First-principles data

FeIr (Pm-3m, #221) by r2SCAN => elastic constant C$_{11}$ 316 GPa, elastic constant C$_{12}$ 226 GPa, elastic constant C$_{44}$ 171 GPa
SrBiO$_{2}$Br (Cmcm, #63), Br-on-O antisite, in the growth that favours it most by r2SCAN with HSE06 band edges (remark: further charges may be stable) => formation energy with the Fermi level at midgap 2.54 eV
FePd$_{3}$ (R-3m, #166) by HISS => calculated energy band gap 0.00 eV [lab value: FePd3 (Pm-3m): band gap = 0 eV (a metal, no gap)]
Li2RuBr6 (P-31m), sheet, 2 layers by r2SCAN+D3(BJ)-ATM (remark: doubtful: the run may have ended in a false, metastable or unconverged electronic or spin state) => E$_{vac}$ − E$_{F}$ 6.48 eV
MgMnO$_{2}$ (R-3m, #166) by r2SCAN+U => effective mass of holes in the a–b plane 2.8 m_e, m*$_{h}$,∥c 1.8 m_e
Zr$_{2}$Ta$_{2}$Pt$_{4}$SiGe$_{3}$ (Pm, #6), 1 + 1 superlattice by r2SCAN => electronic density of states near the Fermi level (within about 0.4 eV) 0.455 states/eV per atom
Ba$_{2}$Pt$_{3}$AuIn$_{4}$ (P-4m2, #115) by r2SCAN => cell volume per atom 25.0 Å³ per atom
Tm$_{2}$CoGe$_{2}$ (C2/m, #12) by r2SCAN => formation energy -0.78 eV atom⁻¹
ZrPtGe (Pnma, #62) by HSE06+SOC => Seebeck coefficient at zero doping and T = 300 K -25 uV/K, Seebeck coefficient at zero doping and T = 600 K -25 uV/K, Seebeck coefficient at zero doping and T = 900 K -24 uV/K
KSnO(PO4) (Pna21), C on O's site, site 4a at 0.11 0.82 0.53 by HSE06 => (+1/+2) double donor level above the valence band 2.02 eV, (+1/+2) double donor level below the conduction band 3.17 eV, (−2/−1) double acceptor level above the valence band 4.89 eV, (−2/−1) double acceptor level below the conduction band 0.29 eV
Pb2ZrTiO6 (R3m), interstitial W by HSE06 (remark: further charges may be stable) => (+4/+6) transition level above the valence band 2.19 eV, (+4/+6) transition level below the conduction band 1.71 eV, (+3/+4) transition level above the valence band 2.32 eV, (+3/+4) transition level below the conduction band 1.58 eV, (+2/+3) triple donor level above the valence band 2.57 eV, (+2/+3) triple donor level below the conduction band 1.33 eV
LiTiRhPb (F-43m, #216) by BLYP => softest optical mode frequency at q = 0 (negative if unstable) 142.8 cm⁻¹, extraordinary minus ordinary refractive index 0.000
La$_{4}$RuGe$_{3}$ (Pmm2, #25) by r2SCAN => maximum local spin magnetic moment μ$_{spin}$ within a sphere 0.16 μ_B
Ba2ZrPdO6 (Fm-3m) by PBEsol => extraordinary minus ordinary refractive index 0.000
ClLi$_2$RbTe (#107) by r2SCAN+rVV10 => calculated energy band gap 2.64 eV
CaMg5Se6 (C2/m) by r2SCAN+rVV10 => reciprocal of the direction-averaged inverse hole effective mass 0.411 m_e